Computed values

When Zr5Ge3(0001) on top of As2Te3(001) is calculated with r²SCAN+rVV10, the d_min (film–substrate) is 2.62 angstrom and the interfacial dipole shift is -1.41 eV.

We ran r²SCAN+rVV10 on tetragonal La2PbSe [I41/amd] and found that its theoretical E_g (with SOC) is 0.00 eV.